Calculated properties

Crystal	Space group	Functional	Remark	Result
Tb3Cu4Si4	Immm	r²SCAN	-	electrical resistivity along the a axis at 300 K 14 micro-ohm cm; ρb(300 K) 23 micro-ohm cm; c-axis resistivity at 300 K 35 micro-ohm cm
Na2Ag3Br8	C2/m	r2SCAN+rVV10	-	average Bader volume of Na 10.2 Å³; average Bader volume of Ag 18.3 Å³; average Bader volume of Br 36.6 Å³
ruthenium(III) bromide	Pmmn	r2SCAN + SOC	The undoped crystal's own electrons and holes change the coefficient by 10 μV/K or more up to 10²⁰ per cm³ at 300 K, up to 10²¹ at 600 K and up to 10²¹ at 900 K, and the second set's often at heavier doping and lower temperature too. Those values, of which some even have their sign reversed, hang on the gap, and on giving electrons and holes the same relaxation time. r2SCAN usually makes a gap too narrow. HSE06 gives these bands a gap of 1.11 eV; The holes are so heavy that they may hop rather than move in bands, which the calculation assumes	σ/τ at zero doping and T = 300 K 0.41 ×10¹⁸ per Ω m s; σ/τ at zero doping and T = 600 K 3.6 ×10¹⁸ per Ω m s; σ/τ at zero doping and T = 900 K 7.8 ×10¹⁸ per Ω m s
SrCa2ScSe4	P2/m	r2SCAN+rVV10	-	unscreened free-carrier plasma energy ħω_p 2.84 eV; lowest principal unscreened plasma frequency 2.64 eV; lowest plasmon energy 1.24 eV; spectral width of the transmission window above the plasmon 2.00 eV; solar absorptance of an opaque sample 76 %; luminous transmittance of a 10 nm thick film 91 %